Simulation summary

Compound & Symmetry & Case & Method & Remark & Result \\
\hline
3C-SiC & - & Mg interstitial (Mgᵢ), under the most favorable growth conditions for the defect & r2SCAN with HSE06 band edges & further charges may be stable & formation energy (E_F = E_g/2) 4.53 eV \\
AgBiSn2S4 & P2/m & - & DFT (r2SCAN) & - & ⟨q_Bader⟩(Ag) 0.47 e; ⟨q_Bader⟩(Bi) 1.27 e; ⟨q_Bader⟩(Sn) 1.09 e; ⟨q_Bader⟩(S) -0.98 e \\
YCuSb₂ & P4/nmm & - & DFT (r2SCAN) & - & Cu–Sb nearest-neighbor distance 2.66 Å; closest Sb–Sb contact distance 3.01 Å; Y–Sb nearest-neighbor distance 3.16 Å \\
ScMo₃Fe₈ & P3m1 & - & DFT (r2SCAN) & metallic, and in good metals electrons carry most of the heat & ratio of bulk to shear moduli (K/G) 1.85; v_l 6.07 km s⁻¹; shear-wave speed c_s 3.40 km s⁻¹; average elastic wave velocity v_m 3.79 km s⁻¹; characteristic Debye temperature Θ 475 K; minimal lattice thermal conductivity (k_min) 1.3 W m⁻¹ K⁻¹ \\
NaLi₃SiO₄ & I4₁/a & Si vacancy (V_Si) & hybrid DFT (HSE06) & further charges may be stable & transition level ε(−3/−2) measured from the VBM 4.06 eV; transition level ε(−3/−2) measured down from the CBM 2.42 eV; transition level ε(−4/−3) measured from the VBM 4.32 eV; transition level ε(−4/−3) measured down from the CBM 2.15 eV \\
Nb4AlC2 & P63/mmc & (0001) surface & the study of adsorption in HSE06 (starting from r2SCAN's structures) & - & HSE06 adsorption energy of H -1.37 eV; HSE06 adsorption energy of Cl -2.79 eV; ΔΔE_ads(H − Cl) from HSE06 hybrid DFT 1.42 eV \\
TaN(101̄1) [P6̄m2] on Bi₂Te₃(0001) [R3̄m] & - & - & r2SCAN+rVV10 & this method failed a lab check: work of separation & work of separation (WoS) 2.08 J/m^2 \\
rutile-type ZrO₂ & - & - & DFT (r2SCAN) & - & n(Zr 4d) per atom summed over filled states 1.7; centre of gravity of the occupied Zr 4d states with respect to the top of the valence band -3.24 eV; n(O 2p) per atom summed over filled states 4.9; centre of gravity of the occupied O 2p states with respect to the top of the valence band -2.22 eV \\
C₁₃H₁₅NO₄Zn & P1̄ & - & r2SCAN+rVV10 & - & hull distance 136 meV per atom; cohesive energy per atom 4.85 eV/atom; D_calc 1.74 g/cm³ \\
Au₃P₁₁ & Cm & - & DFT (r2SCAN) & - & 1D u_rms(Au) at 298 K 0.147 Å; 1D u_rms(P) at 298 K 0.087 Å \\
P4/mmm TiAl(101) on P63mc AlN(11-20) & - & - & r2SCAN+rVV10 & - & shortest distance across the interface 1.97 Å; potential step due to the interface dipole 0.515 eV \\
Mo-terminated Mo₃Si(110)/Bi(0001) interface & - & - & r2SCAN+rVV10 & - & interfacial cleavage energy 2.97 J/m^2; contact angle θ 0 degrees; interface distance d_int 1.18 Å \\
NaScSe₂ & R3̄m & - & hybrid DFT (HSE06) & - & calculated energy gap 2.2 eV \\
Ti3GaC2 & P63/mmc & - & HSE06 + spin-orbit coupling & - & S_undoped(300 K) with DOS scattering 14 uV/K; S_undoped(600 K) with DOS scattering 19 uV/K; S_undoped(900 K) with DOS scattering 21 uV/K \\
tavorite-type LiV(PO₄)F & - & temperature: 300 K & r2SCAN+U & - & cubic anharmonic force as a percentage of the harmonic force at classical thermal displacements 14; 4ph percentage of the scattering rate of heat-carrying modes 14; coherences' conductivity κ_C as a percentage of total lattice thermal conductivity 16 \\
Cs₃OI & Pm3̄m & - & PET-MAD-S 1.6 (machine-learned potential) & - & lowest q = 0 optical phonon frequency ν_opt (minus sign if imaginary) -62.35 cm-1 \\
Na₂RuF₆ & P4₂/mnm & - & r2SCAN shifted to the HSE06 gap & - & refractive index at 589 nm (E ⊥ c) 1.53; index of refraction for c-polarized light (589 nm) 1.55 \\
β-NiC₂O₄ & - & - & r2SCAN+U & without LO-TO splitting & maximum zone-center phonon frequency (no LO-TO splitting) 1643 cm-1 \\
NaCePu₂Se₄ & P2/m & - & r2SCAN+rVV10 & - & n(Ce 5d) per atom summed over filled states 1.9; n(Ce 4f) per atom summed over filled states 1.2; barycentre of the filled part of the Ce 4f band referenced to the Fermi energy -0.69 eV; n(Pu 6d) per atom summed over filled states 2.0; n(Pu 5f) per atom summed over filled states 5.5; barycentre of the filled part of the Pu 5f band referenced to the Fermi energy -0.86 eV \\
La₃Cu₂Al₃ & Cmcm & (001) slab, La termination above Cu and, on the other side, LaAl termination above La & DFT (r2SCAN) & - & mean specific surface energy 0.90 J/m^2; mean direction-averaged surface stress (tensile positive) 0.7 N/m \\
LaCu₂Si & R3̄m & - & DFT (r2SCAN) & - & n(Si 3p) per atom summed over filled states 3.4; barycentre of the filled part of the Si 3p band referenced to the Fermi energy -3.22 eV \\
selenospinel CuRh₂Se₄ & - & - & DFT (r2SCAN) & - & intraband plasma frequency Ω_p 2.0 eV; ⟨v_F²⟩^(1/2) 0.18 ×10⁶ m/s; ω_log 13 meV; root-mean-square phonon energy ħω_2 weighted by electron–phonon coupling 17 meV; product λ⟨ω²⟩ of electron-phonon coupling strength and mean-square phonon energy 240 meV²; phonon energy ħω where cumulative λ(ω) reaches λ/2 12 meV \\
CaHgPH & P6₃mc & - & DFT (LDA) & - & hole effective mass (harmonic mean over directions) 0.358 m_e \\
TbRuSi & Pnma & - & DFT (r2SCAN) & - & elastic modulus c44 69.5 GPa; elastic modulus c55 46.7 GPa; elastic modulus c66 85.5 GPa \\
NiSO₄ & Cmcm & - & Boltzmann equation in r2SCAN+U & without scattering by spins & r2SCAN+U Boltzmann-transport phonon thermal conductivity anisotropy factor (highest/lowest direction) at T = 300 K 1.40; lattice thermal conductivity along the least conductive direction at 300 K (BTE, r2SCAN+U) 9.43 W m⁻¹ K⁻¹; average lattice thermal conductivity at 300 K (r2SCAN+U) 10.7 W m⁻¹ K⁻¹ \\
La₄GeTe₃ & I4/mmm & - & r2SCAN+rVV10 & metallic, and in good metals electrons carry most of the heat & ratio of bulk to shear moduli (K/G) 1.85; v_l 4.04 km s⁻¹; shear-wave speed c_s 2.26 km s⁻¹; average elastic wave velocity v_m 2.52 km s⁻¹; characteristic Debye temperature Θ 233 K; minimal lattice thermal conductivity (k_min) 0.46 W m⁻¹ K⁻¹ \\
C₁₂H₈N₂O₄S & C2/c & - & r2SCAN + spin-orbit coupling & - & energy separation of the spin-split valence bands 0.00 meV; valence-band spin-splitting constant 0.00 eV Å; spin splitting Δ_CB 0.00 meV; CB spin-splitting coefficient α 0.00 eV Å \\
Ti₅TaCo₆ & - & thin (010)-oriented layer, approx. thickness: 12 Å, orientation: {110} (parent cubic basis), substitution: Ir for outermost Co & DFT-PBEsol & - & work function Φ 4.4 eV \\
ZnInGaO₄ & R3m & - & hybrid DFT (HSE06) & - & volume 12 Å³/atom \\
La₅InAl₄ & P4/mmm & - & DFT (r2SCAN) & - & bare plasma frequency ω_pl 2.90 eV; rms band velocity at the Fermi level 5.43 ×10⁵ m/s; figure of merit ρ_0λ 38.9 ×10⁻¹⁶ Ω m²; minimum plasma frequency 2.58 eV; maximum plasma energy ħω_p 3.04 eV; electrical resistivity times electron mean free path (ρ·λ) for transport along the best axis 33.8 ×10⁻¹⁶ Ω m² \\
In0.1875Ga0.8125As/Ge on Ge(110) & - & - & HSE06 + spin-orbit coupling & - & hole barrier from In₀.₁₈₇₅Ga₀.₈₁₂₅As into Ge -0.462 eV; calculated band gap of In₀.₁₈₇₅Ga₀.₈₁₂₅As 1.057 eV; calculated band gap of Ge 0.716 eV \\
CaB₂O₄ & P6₃ & - & hybrid DFT (HSE06) & - & calculated energy gap 7.8 eV \\